Calculated properties

[HSE] Y₂NiPdSi (space group Cm) (remark: doubtful: it includes the strain energy of another functional's geometry): enthalpy of mixing ΔH_mix from the Immm end members Y₂Ni₂Si and Y₂Pd₂Si = 0.450 meV per atom